When orthorhombic Cu6AlGe [Pmm2] is calculated with r²SCAN, the n(Cu 3d) per atom summed over filled states is 9.7, the occupied Cu 3d band center relative to the Fermi level is -3.47 eV, the n(Al 3p) per atom summed over filled states is 2.9, the occupied Al 3p band center relative to the Fermi level is -3.94 eV, the n(Ge 4s) per atom summed over filled states is 1.6 and the occupied Ge 4s band center relative to the Fermi level is -9.21 eV. When Na2In2IrO6 [C2/m] is calculated with r²SCAN, the n(In 5s) per atom summed over filled states is 0.6, the indium 5s band centre (filled states only, valence band top at zero) is -5.74 eV, the n(In 5p) per atom summed over filled states is 0.7, the indium 5p band centre (filled states only, valence band top at zero) is -4.72 eV, the n(Ir 5d) per atom summed over filled states is 6.7 and the iridium 5d band centre (filled states only, valence band top at zero) is -3.26 eV. When cubic SrEuAuSb [F-43m] is calculated with r²SCAN+rVV10, the n(Eu 5d) per atom summed over filled states is 1.6, the n(Eu 4f) per atom summed over filled states is 6.9, the europium 4f band centre (filled states only, valence band top at zero) is -0.41 eV, the n(Au 5d) per atom summed over filled states is 9.8, the gold 5d band centre (filled states only, valence band top at zero) is -4.52 eV and the n(Sb 5s) per atom summed over filled states is 1.6. We ran r²SCAN on tetragonal Sc5AuIn4 [P4/mmm] and found that its n(In 5p) per atom summed over filled states is 2.5 and its occupied In 5p band center relative to the Fermi level is -2.55 eV. When trigonal BiGaSeO6 [P-31c] is calculated with r²SCAN, the n(Bi 6s) per atom summed over filled states is 1.9, the bismuth 6s band centre (filled states only, valence band top at zero) is -8.42 eV, the n(Bi 6p) per atom summed over filled states is 1.2, the bismuth 6p band centre (filled states only, valence band top at zero) is -4.52 eV, the n(Ga 4s) per atom summed over filled states is 0.5 and the gallium 4s band centre (filled states only, valence band top at zero) is -6.78 eV. We ran r²SCAN on tetragonal MgIrNbO6 [P42nm] and found that its n(Ir 5d) per atom summed over filled states is 6.3, its iridium 5d band centre (filled states only, valence band top at zero) is -4.24 eV, its n(Nb 4d) per atom summed over filled states is 2.5, its niobium 4d band centre (filled states only, valence band top at zero) is -4.84 eV, its n(O 2p) per atom summed over filled states is 4.9 and its oxygen 2p band centre (filled states only, valence band top at zero) is -3.73 eV. We ran r²SCAN+rVV10 on orthorhombic AcTeCl [Pnma] and found that its n(Ac 6d) per atom summed over filled states is 1.8, its n(Ac 5f) per atom summed over filled states is 0.4, its actinium 5f band centre (filled states only, valence band top at zero) is -2.81 eV, its n(Te 5s) per atom summed over filled states is 1.6, its tellurium 5s band centre (filled states only, valence band top at zero) is -9.85 eV and its n(Te 5p) per atom summed over filled states is 4.5. We ran r²SCAN on hexagonal Ba3Ta6Si4O26 [P-62m] and found that its n(O 2p) per atom summed over filled states is 5.1 and its oxygen 2p band centre (filled states only, valence band top at zero) is -2.44 eV. When tetragonal MnPt9Sb2 [P4/mmm] is calculated with r²SCAN, the n(Sb 5p) per atom summed over filled states is 3.0 and the occupied Sb 5p band center relative to the Fermi level is -6.09 eV. When Ba2Cu3ZnGe4 [P-4m2] is calculated with r²SCAN, the n(Ba 5p) per atom summed over filled states is 6.0, the occupied Ba 5p band center relative to the Fermi level is -13.08 eV, the n(Cu 3d) per atom summed over filled states is 9.7, the occupied Cu 3d band center relative to the Fermi level is -3.07 eV, the n(Zn 3d) per atom summed over filled states is 10 and the occupied Zn 3d band center relative to the Fermi level is -7.30 eV. When MgPtAu [Cmcm] is calculated with r²SCAN, the n(Pt 5d) per atom summed over filled states is 9.3, the occupied Pt 5d band center relative to the Fermi level is -2.91 eV, the n(Au 5d) per atom summed over filled states is 9.8 and the occupied Au 5d band center relative to the Fermi level is -4.80 eV. We ran r²SCAN on monoclinic TiPt [P21/m] and found that its n(Ti 3d) per atom summed over filled states is 2.9, its occupied Ti 3d band center relative to the Fermi level is -2.24 eV, its n(Pt 5d) per atom summed over filled states is 8.9 and its occupied Pt 5d band center relative to the Fermi level is -4.17 eV. We ran r²SCAN on monoclinic La2Ru2Si2B [C2/m] and found that its n(La 5d) per atom summed over filled states is 2.1, its occupied La 5d band center relative to the Fermi level is -2.46 eV, its n(La 4f) per atom summed over filled states is 0.2, its occupied La 4f band center relative to the Fermi level is -1.97 eV, its n(Ru 4d) per atom summed over filled states is 7.4 and its occupied Ru 4d band center relative to the Fermi level is -2.83 eV. We ran r²SCAN on monoclinic KBaBP2O8 [Cc] and found that its n(P 3p) per atom summed over filled states is 1.1, its phosphorus 3p band centre (filled states only, valence band top at zero) is -4.83 eV, its n(O 2p) per atom summed over filled states is 5.1 and its oxygen 2p band centre (filled states only, valence band top at zero) is -2.53 eV. We ran r²SCAN on hexagonal YPd3Ga2 [P63/mmc] and found that its n(Ga 4p) per atom summed over filled states is 2.2 and its occupied Ga 4p band center relative to the Fermi level is -3.30 eV. When orthorhombic V14WRu [Cmmm] is calculated with r²SCAN, the n(V 3d) per atom summed over filled states is 4.0, the occupied V 3d band center relative to the Fermi level is -1.42 eV, the n(W 5d) per atom summed over filled states is 5.2, the occupied W 5d band center relative to the Fermi level is -2.27 eV, the n(Ru 4d) per atom summed over filled states is 7.3 and the occupied Ru 4d band center relative to the Fermi level is -3.07 eV. When hexagonal V2CuAl3 [P63/mmc] is calculated with r²SCAN, the n(V 3d) per atom summed over filled states is 3.9, the vanadium 3d band centre (filled states only, valence band top at zero) is -1.42 eV, the n(Cu 3d) per atom summed over filled states is 9.7, the copper 3d band centre (filled states only, valence band top at zero) is -4.08 eV, the n(Al 3p) per atom summed over filled states is 2.6 and the aluminum 3p band centre (filled states only, valence band top at zero) is -3.87 eV. We ran r²SCAN on orthorhombic SrPdCu2Si [Imm2] and found that its n(Pd 4d) per atom summed over filled states is 9.5, its occupied Pd 4d band center relative to the Fermi level is -3.41 eV, its n(Cu 3d) per atom summed over filled states is 9.8, its occupied Cu 3d band center relative to the Fermi level is -3.05 eV, its n(Si 3p) per atom summed over filled states is 3.5 and its occupied Si 3p band center relative to the Fermi level is -3.04 eV. When monoclinic Rb2K2OsO4 [C2/m] is calculated with r²SCAN, the n(Rb 4p) per atom summed over filled states is 5.9, the rubidium 4p band centre (filled states only, valence band top at zero) is -11.62 eV, the n(K 3p) per atom summed over filled states is 5.9, the potassium 3p band centre (filled states only, valence band top at zero) is -14.34 eV, the n(Os 5d) per atom summed over filled states is 5.7 and the osmium 5d band centre (filled states only, valence band top at zero) is -3.62 eV. We ran r²SCAN on tetragonal Sr3Ag2Fe2O5Se2 [I4/mmm] and found that its n(Se 4p) per atom summed over filled states is 5.1 and its selenium 4p band centre (filled states only, valence band top at zero) is -2.31 eV. We ran r²SCAN on monoclinic Er3ONS2 [C2/m] and found that its n(S 3p) per atom summed over filled states is 4.8 and its sulfur 3p band centre (filled states only, valence band top at zero) is -2.17 eV. We ran r²SCAN on Mo2Ni3Si [Amm2] and found that its n(Mo 4d) per atom summed over filled states is 5.4, its occupied Mo 4d band center relative to the Fermi level is -2.67 eV, its n(Ni 3d) per atom summed over filled states is 8.8, its occupied Ni 3d band center relative to the Fermi level is -2.47 eV, its n(Si 3p) per atom summed over filled states is 2.9 and its occupied Si 3p band center relative to the Fermi level is -5.27 eV. We ran r²SCAN on tetragonal Hf2RuB2 [P4/mbm] and found that its n(Hf 5d) per atom summed over filled states is 2.9, its occupied Hf 5d band center relative to the Fermi level is -3.20 eV, its n(Ru 4d) per atom summed over filled states is 7.2, its occupied Ru 4d band center relative to the Fermi level is -2.99 eV, its n(B 2p) per atom summed over filled states is 2.6 and its occupied B 2p band center relative to the Fermi level is -3.40 eV. When tetragonal ScRuRh2B [P4/mmm] is calculated with r²SCAN, the n(B 2p) per atom summed over filled states is 2.4 and the occupied B 2p band center relative to the Fermi level is -4.44 eV.